First-principles data

At the r2SCAN level, LaRh2GeBi (space group P4/nmm, no. 129) shows an energy above the ground-state hull of 92 meV/atom, a cohesion energy of 4.95 eV atom⁻¹, a density of states at the Fermi level of 0.53 per eV per atom, a γ_band of 6.25 mJ/(mol K²), a D_calc of 9.89 g/cm^3 and a formation energy per atom including spin-orbit coupling of -0.729 eV atom⁻¹. At the r2SCAN level, LaNiCu2Ga (space group Imm2, no. 44) shows an energy above the ground-state hull of 81 meV/atom, a cohesion energy of 4.14 eV atom⁻¹, a density of states at the Fermi level of 0.51 per eV per atom, a γ_band of 6.05 mJ/(mol K²) and a D_calc of 7.64 g/cm^3. At the r2SCAN level, MgPt2Si (space group Cmcm, no. 63) shows an energy above the ground-state hull of 13 meV/atom, a cohesion energy of 5.26 eV atom⁻¹, a density of states at the Fermi level of 0.22 per eV per atom, a γ_band of 2.08 mJ/(mol K²), a D_calc of 11.93 g/cm^3 and a formation energy per atom including spin-orbit coupling of -0.796 eV atom⁻¹. At the r2SCAN level, Cu2GaSe3 (space group Cc, no. 9) shows an energy above the ground-state hull of 0.0 meV/atom, a cohesion energy of 3.50 eV atom⁻¹, a density of states at the Fermi level of 0.47 per eV per atom, a γ_band of 6.72 mJ/(mol K²) and a D_calc of 5.64 g/cm^3. At the r2SCAN level, CuCr4S8 (space group F-43m, no. 216) shows an energy above the ground-state hull of 55 meV/atom, a cohesion energy of 4.02 eV atom⁻¹, a density of states at the Fermi level of 0.39 per eV per atom, a γ_band of 12.0 mJ/(mol K²) and a D_calc of 3.84 g/cm^3. According to r2SCAN, MgAu4Zn2Al (space group R-3m, no. 166) has an energy above the ground-state hull of 27 meV/atom, a cohesion energy of 3.10 eV atom⁻¹, a density of states at the Fermi level of 0.24 per eV per atom, a γ_band of 4.48 mJ/(mol K²), a D_calc of 12.47 g/cm^3 and a formation energy per atom including spin-orbit coupling of -0.367 eV atom⁻¹. At the r2SCAN level, YFeAl (space group Amm2, no. 38) shows an energy above the ground-state hull of 32 meV/atom, a cohesion energy of 4.41 eV atom⁻¹, a density of states at the Fermi level of 0.57 per eV per atom, a γ_band of 4.02 mJ/(mol K²) and a D_calc of 5.08 g/cm^3. At the r2SCAN level, Ca5PdAu2 (space group Pbam) shows an energy above the ground-state hull of 26 meV/atom, a cohesion energy of 3.32 eV atom⁻¹, a density of states at the Fermi level of 0.51 per eV per atom, a γ_band of 9.68 mJ/(mol K²), a D_calc of 5.26 g/cm^3 and a formation energy per atom including spin-orbit coupling of -0.652 eV atom⁻¹. At the r2SCAN+U level, MgNi2O4 (space group Cm, no. 8) shows an energy above the ground-state hull of 55 meV/atom, a density of states at the Fermi level of 0.10 per eV per atom, a γ_band of 1.61 mJ/(mol K²) and a D_calc of 4.93 g/cm^3. At the r2SCAN level, Cu8P (space group I4/mmm, no. 139) shows an energy above the ground-state hull of 46 meV/atom, a cohesion energy of 3.83 eV atom⁻¹, a density of states at the Fermi level of 0.31 per eV per atom, a γ_band of 6.48 mJ/(mol K²) and a D_calc of 8.60 g/cm^3. At the r2SCAN level, MgRuGe (space group I4mm) shows an energy above the ground-state hull of 44 meV/atom, a cohesion energy of 4.29 eV atom⁻¹, a density of states at the Fermi level of 0.10 per eV per atom, a γ_band of 0.72 mJ/(mol K²) and a D_calc of 7.22 g/cm^3. At the r2SCAN+rVV10 level, Y4SbAsSe2 (space group P2/m, no. 10) shows an energy above the ground-state hull of 22 meV/atom, a cohesion energy of 5.43 eV atom⁻¹, a density of states at the Fermi level of 0.36 per eV per atom, a γ_band of 6.80 mJ/(mol K²), a D_calc of 5.81 g/cm^3 and a formation energy per atom including spin-orbit coupling of -1.853 eV atom⁻¹.